First-principles data

AgCaP3O9 (space group P-1, triclinic), holes by r²SCAN + SOC (remark: The holes are so heavy that they may hop rather than move in bands, which the calculation assumes) => maximum power factor per unit relaxation time (PF/τ) at 300 K 4.0 ×10¹⁰ W/(m K² s), maximum power factor per unit relaxation time (PF/τ) at 600 K 3.5 ×10¹⁰ W/(m K² s), maximum power factor per unit relaxation time (PF/τ) at 900 K 3.0 ×10¹⁰ W/(m K² s)
Bi4Ba8H2O (space group I4/mmm, tetragonal) by r²SCAN+rVV10 (remark: has imaginary modes) => softest phonon mode frequency (negative if unstable) -87 cm^-1, ω_max 870 cm^-1, highest zone-centre LO frequency 870 cm^-1
Au2Ag9Sb (space group P4/mmm, tetragonal) by r2SCAN meta-GGA => DOS at EF with SOC 0.29 per eV per atom
SrPtP2O8 (space group C2/m, monoclinic) by r2SCAN meta-GGA => C46 -23.1 GPa
PtBa2O3 (space group Immm, orthorhombic) by GW (G0W0@r²SCAN) => calculated electronic band gap 1.88 eV
PtPrSb (space group P63mc, hexagonal) by r2SCAN meta-GGA => phonon cutoff energy 25 meV
Co2NiGa4 (space group I4/mmm) by r²SCAN + SOC => μ_orb of Co (spins ∥ a) 0.029 μB
AuRbSiS3 (space group C2/m, monoclinic) by r²SCAN+rVV10 => E_f -0.89 eV atom⁻¹
Ti4GaC3 (space group P63/mmc), (0001) surface by r2SCAN meta-GGA => surface formation energy 2.26 J m-2
W5Ta7 (space group Cmmm, orthorhombic) by EAM (force field) => Voigt–Reuss–Hill shear modulus 96.75 GPa, isotropic Young's modulus in the Voigt–Reuss–Hill (VRH) scheme 255.1 GPa, Poisson's ratio (Voigt–Reuss–Hill average) 0.318, polycrystalline longitudinal elastic wave velocity vl 4.512 km s⁻¹, vt (polycrystal) 2.330 km s⁻¹, ΘD (elastic) 302.2 K
Sn3Sc (space group Cmcm, orthorhombic) by r2SCAN meta-GGA => shear modulus G 36.6 GPa, Young's modulus 92.4 GPa, negative ratio of transverse to axial strain 0.26, ρ 6.74 g/cm³, bulk modulus (K) 64.9 GPa, universal anisotropy index A^U 0.30
AlScPAs (space group R3m, rhombohedral), -1% biaxial strain in the (11-20) plane by DFT-LDA => ΔE vs. the undeformed cell 1.573 meV atom⁻¹, average in-plane stress (σxx + σyy)/2 (tensile > 0) -1.057 GPa
In3Hg3As2PSe3 (space group Cm, monoclinic), +4.5% biaxial strain in the (010) plane, other dimensions held by AM05 => ΔE vs. the undeformed cell 41.67 meV atom⁻¹, average in-plane stress (σxx + σyy)/2 (tensile > 0) 4.650 GPa
Cd3HgS4 (space group Pmm2) by HSE06 hybrid DFT => E_f -0.61 eV atom⁻¹
germanium dioxide (space group I-4m2, tetragonal) by r2SCAN meta-GGA => maximum thickness-shear electromechanical coupling coefficient k² 4.9 %, maximum effective transverse piezoelectric coefficient e31,f 0.22 C m⁻², highest piezoelectric harvester figure of merit 1.2 GPa
ordered Cd0.6Hg0.4Se (space group I-4m2, tetragonal) by r2SCAN meta-GGA => lowest ω_opt(Γ) (< 0 if imaginary) 17.18 cm^-1